Calculated properties

With an independent-particle absorption spectrum (r²SCAN, shifted to HSE06's gap), we obtain for potassium lanthanum tungstate (KLaW2O8) in C2/m, no. 12 a theoretical absorption onset relative to the band gap of 0.09 eV, a birefringence at 589 nm of 0.031 and a real part of the complex refractive index at 589 nm of 2.05.
With an independent-particle absorption spectrum (r²SCAN, shifted to HSE06's gap), we obtain for Cu4HfTe4 in I-42m (gap: HSE06, wavelength: 800, thickness: 500) a theoretical absorption onset relative to the band gap of 0.25 eV, a real part of the complex refractive index at 800 nm of 3.26 and a birefringence at 800 nm of 0.033.